We ran r2SCAN meta-GGA on MgTa$_4$N$_3$ (P6$_3$/mmc, hexagonal) and found that its net magnetic moment μ is 0.00 Bohr magnetons per atom.
When BeZn2Hg2Te5 (P1) is calculated with SevenNet-l3i5 (machine-learned potential), the aggregate shear-wave velocity V$_S$ is 1.636 km/s and the θ$_D$ from the mean sound velocity is 174.1 K.
We ran r2SCAN+U on the (110) surface plane of Sr$_2$NiTeO$_6$ (Fm$\bar{3}$m, cubic) (outermost layer 2 O, subsurface Sr$_2$NiTeO$_2$) and found that its μ$_{loc}$ (topmost Ni atoms) is 1.60 μ_B.
When CaAs$_2$O$_6$ (C2/m, monoclinic) is calculated with DFT (PBEsol), the ρ is 3.553 g/cm³, the b-axis length is 3.871 angstrom and the average nearest-neighbor distance at the 5-coordinate As site is 1.822 angstrom.
We ran r2SCAN meta-GGA on K$_2$PtH$_2$F$_8$ (P2$_1$/c, monoclinic) and found that its calculated energy band gap is 2.96 eV.
We ran r2SCAN meta-GGA on BaRhIrGe2 (I-4m2) and found that its mean ε2 over 800–2500 nm (interband only, no Drude term) is 20.
When BiSb$_3$S$_3$ (R$\bar{3}$m, rhombohedral) is calculated with r2SCAN+D3(BJ), the cell volume per atom is 27.0 Å3/atom.
We ran r2SCAN+rVV10 on a random alloy of Cd0.257Mg0.743Se (F-43m) and found that its mean separation between nearest-neighbor cadmium and selenium atoms is 2.64 angstrom and its mean separation between nearest-neighbor magnesium and selenium atoms is 2.57 angstrom.